When a Sc₅Bi₄Se(100) slab (I4/mmm, tetragonal) (8.3 Å slab) is calculated with PBEsol, the density of states N(E) averaged over approximately EF ± 0.2 eV is 0.546 states/eV per atom.
When RuAgCo (P3m1, trigonal) is calculated with LDA, the density of states N(E) averaged over approximately EF ± 0.2 eV is 1.009 states/eV per atom, the spin polarization ratio near the Fermi energy is -29.66 % and the maximum local spin moment is 1.692 Bohr magnetons.
When Ta3CoNi2Si3 (P3m1) is calculated with TPSS, the density of states N(E) averaged over approximately EF ± 0.2 eV is 0.598 states/eV per atom.
We ran HSE06 on Ba2Ga3Si (P-6m2) and found that its density of states N(E) averaged over approximately EF ± 0.2 eV is 0.438 states/eV per atom.
We ran HSE03 on tin carbide (SnC) (Imm2, orthorhombic) (in the unit cell of GeC) and found that its density of states N(E) averaged over approximately EF ± 0.2 eV is 0.081 states/eV per atom.
We ran rVV10 on NbWSSe₃ (P3m1, trigonal) and found that its density of states N(E) averaged over approximately EF ± 0.2 eV is 0.565 states/eV per atom, its VRH shear modulus G is 27.32 GPa, its VRH Young's modulus is 69.45 GPa, its second-order elastic constant C11 is 160.7 GPa, its second-order elastic constant C12 is 44.31 GPa and its second-order elastic constant C13 is 13.11 GPa.
We ran HSE06 on the (110) surface of Au2Ag7Ga2 (C2/m) (4.6 Å film) and found that its density of states N(E) averaged over approximately EF ± 0.2 eV is 0.269 states/eV per atom.
When IrSn2 (Fm-3m) is calculated with HSE06, the density of states N(E) averaged over approximately EF ± 0.2 eV is 0.357 states/eV per atom, the average vF is 8.978 10⁵ m/s, the VRH shear modulus G is 36.85 GPa, the VRH Young's modulus is 101.2 GPa, the second-order elastic constant C11 is 187.6 GPa and the second-order elastic constant C12 is 105.4 GPa.
When a (001)-cut slab of ZrTi₃Nb₃ (thickness ≈ 15 Å, indices referred to the ordered cell) is calculated with HSE12s, the density of states N(E) averaged over approximately EF ± 0.2 eV is 1.109 states/eV per atom.
We ran SOGGA on a LaCo₂P₂(100) slab (P4/nmm, tetragonal) (8.0 Å slab) (remark: doubtful) and found that its density of states N(E) averaged over approximately EF ± 0.2 eV is 0.601 states/eV per atom and its maximum local spin moment is 0.000 Bohr magnetons.
When CaScLi₂Ga₂ (P3̄m1, trigonal) (biaxially strained by +4.5% in the (0001) plane) is calculated with BEEF-vdW, the density of states N(E) averaged over approximately EF ± 0.2 eV is 0.678 states/eV per atom, the ΔE vs. the undeformed cell is 24.95 meV per atom and the average of the two in-plane principal stresses (tension taken as positive) is 3.925 GPa.
When La₃In₂Ga (P3̄m1, trigonal) (under uniaxial strain of -0.75% in the [112̄0] direction) is calculated with r2SCAN+D3(BJ), the density of states N(E) averaged over approximately EF ± 0.2 eV is 0.484 states/eV per atom, the ΔE vs. the undeformed cell is 0.299 meV per atom and the σ (uniaxial, tension positive) is -0.440 GPa.